Calculated properties

Compound  Symmetry  Theory  Result
MgAg₂O₂  I4̄2d, no. 122  r2SCAN  unit cell volume 269.2 Å³; number of formula units Z 4; volume per atom 13.46 Å³
YGa3N4  R3m  PET-OMat-S (machine-learned potential)  unit-cell volume (hexagonal axes, Z = 3) 320.1 Å³; volume per atom 13.34 Å³
CaPtAl6  P4/mmm  r2SCAN  cell volume (8 atoms) 154.9 Å³
AuSbSe₂  R3̄m, no. 166  PET-OMat-S (machine-learned potential)  cell volume (hexagonal axes, 12 atoms) 385.8 Å³